{"formula": "Mn2ReCSn", "sg": "P4/mmm", "xc": "MACE-MPA-0 (machine-learned potential)", "cell volume V [Å³]": 64.23, "number of atoms in the cell": 5}
{"formula": "ErCo3C4 (erbium cobalt carbide)", "sg": "P63/m", "xc": "GGA-PBE", "cell volume V [Å³]": 163.5, "number of atoms in the cell": 16}
{"formula": "CaAgCu2Ni2 intermetallic", "sg": "Imm2", "xc": "TM", "cell volume V [Å³]": 169.1, "number of formula units Z": 2}
{"formula": "NiGa2Se4 (nickel gallium selenide)", "sg": "I-4", "xc": "LDA", "cell volume V (14 atoms) [Å³]": 302.4}
{"formula": "Re3Mn3In2C2", "sg": "Pmmm", "xc": "PET-OMat-S (machine-learned potential)", "remark": "not the ground state", "cell volume V (10 atoms) [Å³]": 135.8}
{"formula": "Ba2Mg6ZnGa intermetallic", "sg": "R-3m", "xc": "r²SCAN", "cell volume V (hexagonal axes, Z = 3) [Å³]": 860.7}
{"formula": "Nd2O2(O2)", "sg": "C2/m", "xc": "HSE", "cell volume V [Å³]": 174.2, "number of atoms in the cell": 12}
{"formula": "monoclinic indium digermanate", "xc": "MACE-MPA-0 (machine-learned potential)", "cell volume V (Z = 2) [Å³]": 296.5, "volume per atom [Å³]": 13.48}
{"formula": "CuCdAlTe3", "sg": "Cm", "xc": "HSE", "cell volume V (Z = 2) [Å³]": 360.4}
{"formula": "Cd4HgSe2Te3", "sg": "R3m", "xc": "HSE", "cell volume V (hexagonal axes) [Å³]": 982.9, "number of formula units Z": 3}
{"formula": "Au2CuIn", "sg": "I4/mmm", "xc": "r²SCAN", "cell volume V [Å³]": 135.8, "number of atoms in the cell": 8}
{"formula": "NiAu2CuSn2 intermetallic", "sg": "Immm", "xc": "r²SCAN", "cell volume V (12 atoms) [Å³]": 211.7}
{"formula": "La2CoIr3Si4", "sg": "P-4m2", "xc": "r²SCAN", "cell volume V [Å³]": 173.7, "number of formula units Z": 1}
{"formula": "RbHg2PBr2", "sg": "P-4m2", "xc": "r²SCAN+rVV10", "cell volume V [Å³]": 188.3, "number of formula units Z": 1}
{"formula": "Ta2VMn2Co intermetallic", "sg": "Cmcm", "xc": "GGA-PBEsol", "cell volume V [Å³]": 312.6, "number of formula units Z": 4, "volume per atom [Å³]": 13.02}
{"formula": "ScAlO3", "sg": "C2/m", "xc": "r²SCAN", "cell volume V (Z = 4) [Å³]": 224.6}
{"formula": "TaRuCoAl intermetallic", "sg": "P4mm", "xc": "GGA-PBEsol", "cell volume V [Å³]": 54.50, "number of formula units Z": 1, "volume per atom [Å³]": 13.62}
{"formula": "V4Si2O11", "sg": "P1", "xc": "r²SCAN+U", "cell volume V [Å³]": 174.9, "number of formula units Z": 1, "volume per atom [Å³]": 10.29}
{"formula": "Ba2Ag5Ga5 intermetallic", "sg": "Amm2", "xc": "r²SCAN", "cell volume V (Z = 2) [Å³]": 528.7}
{"formula": "Ni4GeSn", "sg": "P-6m2", "xc": "r²SCAN", "cell volume V (6 atoms) [Å³]": 75.71}
{"formula": "Yb2NiSi", "sg": "Amm2", "xc": "GGA-PBE", "cell volume V (8 atoms) [Å³]": 172.6, "volume per atom [Å³]": 21.58}
{"formula": "RbScTe2 (rubidium scandium telluride)", "sg": "R-3m", "xc": "LDA", "cell volume V (hexagonal axes) [Å³]": 381.5, "number of atoms in the cell": 12}
{"formula": "CsPS3", "sg": "Immm", "xc": "HSE", "cell volume V (20 atoms) [Å³]": 665.4, "volume per atom [Å³]": 33.27}
{"formula": "Y4RhC2O", "sg": "P63/mmc", "xc": "r²SCAN", "cell volume V (16 atoms) [Å³]": 272.8}
{"formula": "Fe3CoPd3Ni5 intermetallic", "sg": "Pmm2", "xc": "GGA-PBE", "cell volume V (Z = 1) [Å³]": 148.6}
{"formula": "CdZn3S4 (cadmium zinc sulfide)", "sg": "R3m", "xc": "GGA-PBEsol", "cell volume V (hexagonal axes) [Å³]": 492.2, "number of formula units Z": 3, "volume per atom [Å³]": 20.51}
{"formula": "GaInAsSb", "sg": "R3m", "xc": "PET-OMat-S (machine-learned potential)", "cell volume V (hexagonal axes) [Å³]": 357.7, "number of atoms in the cell": 12}
{"formula": "CoAg3Al3 intermetallic", "sg": "R3m", "xc": "GGA-PBEsol", "cell volume V (hexagonal axes, Z = 3) [Å³]": 319.6, "volume per atom [Å³]": 15.22}
{"formula": "Mg4CuZn", "sg": "I422", "xc": "N12", "cell volume V (12 atoms) [Å³]": 219.1}
{"formula": "AuSn5Sb4 (gold tin antimonide)", "sg": "I4/mmm", "xc": "GGA-PBEsol", "cell volume V [Å³]": 540.2, "number of formula units Z": 2}
{"formula": "RbTa8C4O2Se6", "sg": "P-3m1", "xc": "r²SCAN", "cell volume V [Å³]": 439.3, "number of atoms in the cell": 21}
{"formula": "ScIn2GaN4", "sg": "C2/m", "xc": "GGA-PBEsol", "cell volume V (16 atoms) [Å³]": 183.4, "volume per atom [Å³]": 11.47}